HISS gives Ni3Ag [Pmm2] (remark: doubtful: the cell isn't fully relaxed) a cell volume of 55.80 Å³, a number of atoms in the cell of 4 and a volume per atom of 13.95 Å³.

PBEsol predicts that CdIn2PbO6 [R-3] has a cell volume (hexagonal axes, Z = 3) of 428.0 Å³ and a volume per atom of 14.27 Å³.